{"compound": "gadolinium titanium germanide GdTiGe", "space_group": "P4/nmm", "method": "r2SCAN", "quadrupole coupling size (Ti) [MHz]": 3.70, "highest NQR line (Ti) [MHz]": 0.792, "field gradient Vzz (Ge) [×10²¹ V/m²]": 2.01, "field gradient's asymmetry (Ge)": 0.00, "quadrupole coupling size (Ge) [MHz]": 9.54, "highest NQR line (Ge) [MHz]": 1.59}
{"compound": "C12H21NO", "space_group": "P-1", "method": "r²SCAN+rVV10", "quadrupole coupling size (N) [MHz]": 3.58, "highest NQR line (N) [MHz]": 2.72}
{"compound": "V-Mn-Ni compound VMn2Ni9", "space_group": "P4/mmm", "method": "r2SCAN", "quadrupole coupling size (Mn) [MHz]": 1.39, "highest NQR line (Mn) [MHz]": 0.416}
{"compound": "Zr-Cu-Zn compound ZrCu2Zn9", "space_group": "I4_1/amd", "method": "r2SCAN", "quadrupole coupling size (Cu) [MHz]": 7.35, "highest NQR line (Cu) [MHz]": 3.80}
{"compound": "Ca3MgAl", "space_group": "Cmcm", "method": "r2SCAN", "quadrupole coupling size (Al) [MHz]": 0.937, "highest NQR line (Al) [MHz]": 0.281}
{"compound": "magnesium manganese fluoride MgMnF5", "space_group": "P2_1/c", "method": "r²SCAN+U", "quadrupole coupling size (Mn) [MHz]": 44.1, "highest NQR line (Mn) [MHz]": 13.2}
{"compound": "Be3Mn4Ge3O12S", "space_group": "P-43n", "method": "r²SCAN+U", "quadrupole coupling size (S) [MHz]": 0.193, "highest NQR line (S) [MHz]": 0.097}
{"compound": "Sc5Sb2As", "space_group": "Pnma", "method": "r2SCAN", "quadrupole coupling size (As) [MHz]": 34.1, "highest NQR line (As) [MHz]": 17.2}
{"compound": "Mg-Hf-Zr compound MgHfZr", "space_group": "P4/nmm", "method": "r2SCAN", "quadrupole coupling size (Hf) [MHz]": 47.0, "highest NQR line (Hf) [MHz]": 10.1, "field gradient Vzz (Zr) [×10²¹ V/m²]": 2.07, "field gradient's asymmetry (Zr)": 0.00, "quadrupole coupling size (Zr) [MHz]": 8.80, "highest NQR line (Zr) [MHz]": 2.64}
{"compound": "niobium manganese germanide NbMnGe", "space_group": "P-62m", "method": "r2SCAN", "quadrupole coupling size (Mn) [MHz]": 9.63, "highest NQR line (Mn) [MHz]": 2.65}
{"compound": "iridium palladium antimonide IrPdSb", "space_group": "P2_1/m", "method": "r2SCAN", "quadrupole coupling size (Sb) [MHz]": 196, "highest NQR line (Sb) [MHz]": 58.6}
{"compound": "cesium rubidium calcium phosphide CsRbCa2P2", "space_group": "P4mm", "method": "r²SCAN+rVV10", "quadrupole coupling size (Rb) [MHz]": 6.59, "highest NQR line (Rb) [MHz]": 3.29, "field gradient Vzz (Ca) [×10²¹ V/m²]": 2.47, "field gradient's asymmetry (Ca)": 0.06, "quadrupole coupling size (Ca) [MHz]": 2.44, "highest NQR line (Ca) [MHz]": 0.522}
{"compound": "vanadium chromium silicide V3Cr3Si2", "space_group": "R32", "method": "r2SCAN", "quadrupole coupling size (Cr) [MHz]": 7.71, "highest NQR line (Cr) [MHz]": 3.85, "field gradient Vzz (Si) [×10²¹ V/m²]": 0.02}
{"compound": "BaAlGe", "space_group": "P-6m2", "method": "r2SCAN", "quadrupole coupling size (Al) [MHz]": 0.369, "highest NQR line (Al) [MHz]": 0.111, "field gradient Vzz (Ge) [×10²¹ V/m²]": -0.82, "field gradient's asymmetry (Ge)": 0.00, "quadrupole coupling size (Ge) [MHz]": 3.89, "highest NQR line (Ge) [MHz]": 0.648}
{"compound": "rubidium lanthanum mercury telluride RbLaHgTe3", "space_group": "Cmcm", "method": "r²SCAN+rVV10", "quadrupole coupling size (La) [MHz]": 23.9, "highest NQR line (La) [MHz]": 5.10}
{"compound": "NbCuGeSi", "space_group": "P4/nmm", "method": "r2SCAN", "quadrupole coupling size (Cu) [MHz]": 7.70, "highest NQR line (Cu) [MHz]": 3.85, "field gradient Vzz (Ge) [×10²¹ V/m²]": -10.2, "field gradient's asymmetry (Ge)": 0.00, "quadrupole coupling size (Ge) [MHz]": 48.4, "highest NQR line (Ge) [MHz]": 8.07}
{"compound": "calcium lanthanum tantalum oxide Ca2LaTaO6", "space_group": "Pc", "method": "r2SCAN", "quadrupole coupling size (Ta) [MHz]": 553, "highest NQR line (Ta) [MHz]": 110}
{"compound": "ordered Hf0.5Ti0.5I3", "space_group": "C2/m", "method": "r²SCAN+U+rVV10", "quadrupole coupling size (Ti) [MHz]": 30.5, "highest NQR line (Ti) [MHz]": 6.20}
{"compound": "barium palladium tin germanide Ba2Pd3Sn4Ge", "space_group": "P-4m2", "method": "r2SCAN", "quadrupole coupling size (Ge) [MHz]": 54.8, "highest NQR line (Ge) [MHz]": 9.13}
{"compound": "RbSrMoF6", "space_group": "Imma", "method": "r²SCAN+U", "quadrupole coupling size (Sr) [MHz]": 60.3, "highest NQR line (Sr) [MHz]": 9.37, "field gradient Vzz (Mo) [×10²¹ V/m²]": 12.2, "field gradient's asymmetry (Mo)": 0.04, "quadrupole coupling size (Mo) [MHz]": 6.47, "highest NQR line (Mo) [MHz]": 1.94}
{"compound": "Hf-Ni-Rh-Pd compound HfNiRhPd", "space_group": "Pmmm", "method": "r2SCAN", "quadrupole coupling size (Ni) [MHz]": 5.64, "highest NQR line (Ni) [MHz]": 2.84, "field gradient Vzz (Rh) [×10²¹ V/m²]": -7.72, "field gradient's asymmetry (Rh)": 0.23, "field gradient Vzz (Pd) [×10²¹ V/m²]": -6.51, "field gradient's asymmetry (Pd)": 0.82}
{"compound": "magnesium zinc cobalt oxide Mg30ZnCoO32", "space_group": "P4/mmm", "method": "r²SCAN+U", "quadrupole coupling size (Co) [MHz]": 108, "highest NQR line (Co) [MHz]": 23.1}
{"compound": "Ba-Cu-Ga-Al compound Ba2Cu6GaAl", "space_group": "R-3m", "method": "r2SCAN", "quadrupole coupling size (Cu) [MHz]": 15.7, "highest NQR line (Cu) [MHz]": 8.83, "field gradient Vzz (Ga) [×10²¹ V/m²]": -4.24, "field gradient's asymmetry (Ga)": 0.00, "quadrupole coupling size (Ga) [MHz]": 17.5, "highest NQR line (Ga) [MHz]": 8.77}
{"compound": "C15H14N2OS", "space_group": "P-1", "method": "r²SCAN+rVV10", "quadrupole coupling size (S) [MHz]": 32.2, "highest NQR line (S) [MHz]": 18.6}
{"compound": "Na3Li3HgBr8", "space_group": "R-3m", "method": "r²SCAN+rVV10", "quadrupole coupling size (Li) [MHz]": 0.0082, "highest NQR line (Li) [MHz]": 0.0041}
{"compound": "KLiTlBr3", "space_group": "P21/m", "method": "r²SCAN+rVV10", "quadrupole coupling size (Li) [MHz]": 0.046, "highest NQR line (Li) [MHz]": 0.026, "field gradient Vzz (Tl) [×10²¹ V/m²]": -5.38, "field gradient's asymmetry (Tl)": 0.83}
{"compound": "lanthanum scandium telluride LaScTe3", "space_group": "Pnma", "method": "r²SCAN+rVV10", "quadrupole coupling size (Sc) [MHz]": 6.84, "highest NQR line (Sc) [MHz]": 1.44}
{"compound": "Pt8Ga2Ge", "space_group": "C2/m", "method": "r2SCAN", "quadrupole coupling size (Ge) [MHz]": 11.2, "highest NQR line (Ge) [MHz]": 1.86}
{"compound": "Y2InGe", "space_group": "P21/m", "method": "r2SCAN", "quadrupole coupling size (Ge) [MHz]": 21.8, "highest NQR line (Ge) [MHz]": 3.34}
{"compound": "La2PdInO6", "space_group": "P21/c", "method": "r2SCAN", "quadrupole coupling size (In) [MHz]": 201, "highest NQR line (In) [MHz]": 32.2}
{"compound": "C6H4CsNO3", "space_group": "P2_1/c", "method": "r²SCAN+rVV10", "quadrupole coupling size (N) [MHz]": 1.79, "highest NQR line (N) [MHz]": 1.70}
{"compound": "Hf2Ir3In2", "space_group": "R-3m", "method": "r2SCAN", "quadrupole coupling size (In) [MHz]": 176, "highest NQR line (In) [MHz]": 29.4}